With MACE-MPA-0 (machine-learned potential), we obtain for Sr2CoOsO6 [I4/m] a volume of the conventional unit cell of 255.5 Å³ and a number of atoms in the cell of 20.
Calculations on Mo2ZnO7 [P-1] with r²SCAN yield a volume of the conventional unit cell of 128.3 Å³, a number of formula units Z of 1 and a volume per atom of 12.83 Å³.
Calculations on alpha-NaFeO2-type HfSrN2 with PBEsol yield a volume of the conventional unit cell (hexagonal axes) of 167.6 Å³ and a number of formula units Z of 3.
With PET-MAD-S 1.6 (machine-learned potential), we obtain for Zn3Cd3Se2Te4 [P3m1] a volume of the conventional unit cell of 356.2 Å³, a number of formula units Z of 1 and a volume per atom of 29.68 Å³.
With r²SCAN, we obtain for TiZrAl4Mg2N8 [P1] a volume of the conventional unit cell (16 atoms) of 187.2 Å³.
With r²SCAN+rVV10, we obtain for CdAg2SiO4 [I-4] a volume of the conventional unit cell (Z = 2) of 209.3 Å³.
With PBEsol, we obtain for In2AlIr3Ru3Zr3 [Imm2] a volume of the conventional unit cell (24 atoms) of 387.4 Å³.
With PBEsol, we obtain for Cu2Yb [I4_1/amd] a volume of the conventional unit cell (Z = 4) of 185.9 Å³.